crystal & symmetry & functional & cell volume per atom [Å³ per atom] \\
\hline
CaAgSn2Te4 & P2/m & r2SCAN+rVV10 & 30 \\
cubic MgLuCu2 & Fm-3m & DFT-LDA & 16 \\
orthorhombic Na5PbO4 & Pmmn & r²SCAN & 16 \\
tetragonal Mg4Pd3Zn & P4/mmm & r²SCAN & 16 \\